Computed values

At the r2SCANh level, Nb2Ta15Ti2Bi5O54 in P1, triclinic shows a volume of the conventional unit cell (78 atoms) of 973.4 Å³.
According to r2SCAN+rVV10, mercury platinum chloride (Hg2PtCl7) in P-1, triclinic has a volume of the conventional unit cell (Z = 2) of 506.2 Å³ and a volume per atom of 25.31 Å³.
At the DFT-r2SCAN level, TiIr5 in Cmmm shows a volume of the conventional unit cell (Z = 2) of 171.4 Å³.
At the r2SCAN+rVV10 level, mercury aluminum telluride (HgAl2Te4) in Cmce, orthorhombic shows a volume of the conventional unit cell (Z = 4) of 941.4 Å³ and a volume per atom of 33.62 Å³.
At the DFT-r2SCAN level, lithium hafnium arsenide (Li2HfAs2) in P-3m1, trigonal shows a volume of the conventional unit cell of 91.75 Å³ and a number of atoms in the cell of 5.
According to DFT-PBE, beryllium telluride in F-43m, cubic has a volume of the conventional unit cell (8 atoms) of 182.0 Å³.
At the HISS level, Li7Cu intermetallic in Cmmm, orthorhombic shows a volume of the conventional unit cell of 298.7 Å³ and a number of formula units Z of 2.
According to DFT-r2SCAN, AgCO3 in Cmcm, orthorhombic has a volume of the conventional unit cell (20 atoms) of 273.2 Å³.
At the DFT-PBE level, lithium thallium sulfide (Li2TlS2) in I4/mmm, tetragonal shows a volume of the conventional unit cell of 198.2 Å³ and a number of atoms in the cell of 10.
At the N12 level, LaAg2Zn in R-3m shows a volume of the conventional unit cell (hexagonal axes) of 267.9 Å³, a number of formula units Z of 3 and a volume per atom of 22.32 Å³.
According to DFT (LDA), indium nickel bromide (InNiBr3) in Pnma, orthorhombic has a volume of the conventional unit cell of 471.9 Å³ and a number of atoms in the cell of 20.
At the DFT-r2SCAN level, TcLa15O16Se4S8 in Pm, monoclinic shows a volume of the conventional unit cell of 897.2 Å³, a number of atoms in the cell of 44 and a volume per atom of 20.39 Å³.
At the rev-vdW-DF2 level, MoSeTe in P3m1, trigonal shows a volume of the conventional unit cell of 273.9 Å³ and a number of formula units Z of 4.
At the DFT-PBEsol level, La2Ag intermetallic in I4/mmm, tetragonal shows a volume of the conventional unit cell of 168.4 Å³ and a number of formula units Z of 2.
At the DFT-HSE06 level, AlTlCu2SeS3 in P1, triclinic shows a volume of the conventional unit cell (8 atoms) of 170.0 Å³.
According to DFT-r2SCAN, Tb2AsO8P in Pc, monoclinic has a volume of the conventional unit cell of 286.1 Å³, a number of formula units Z of 2 and a volume per atom of 11.92 Å³.
According to r2SCAN+U, lanthanum nickel indium oxide (La2NiInO6) in Pmn2_1, orthorhombic has a volume of the conventional unit cell of 1023 Å³, a number of atoms in the cell of 80 and a volume per atom of 12.79 Å³.
At the DFT-PBEsol level, carbon dioxide in C2, monoclinic shows a volume of the conventional unit cell (Z = 8) of 219.9 Å³.
According to PET-OMat-S (machine-learned potential), kesterite CdCu2GeSe4 in I-4 has a volume of the conventional unit cell of 383.4 Å³ and a number of formula units Z of 2.
According to rigid-ion Morse (force field), manganese cobalt tin oxide (MnCoSn2O6) in R3, rhombohedral (remark: not the ground state) has a volume of the conventional unit cell (hexagonal axes) of 345.7 Å³ and a number of formula units Z of 3.
At the DFT-r2SCAN level, Rb2BaSn6 intermetallic in P-31m, trigonal shows a volume of the conventional unit cell of 337.5 Å³ and a number of formula units Z of 1.
According to PBE+D3, potassium vanadium oxide (KV4O10) in Cmcm, orthorhombic has a volume of the conventional unit cell (Z = 4) of 799.2 Å³.
At the DFT-PBEsol level, A15 AuTi3 shows a volume of the conventional unit cell of 127.7 Å³ and a number of atoms in the cell of 8.
At the DFT-r2SCAN level, zinc tungsten oxide (ZnW6O12) in R-3, rhombohedral shows a volume of the conventional unit cell (hexagonal axes, Z = 3) of 682.9 Å³ and a volume per atom of 11.98 Å³.